film of Pd<sub>3</sub>Te<sub>2</sub> (010) (Cmcm) on Rh (110) (Fm-3m) by r2SCAN+rVV10 → separation work 3.47 J/m2, shortest film–substrate distance 2.71 Å, CPD 0.12 eV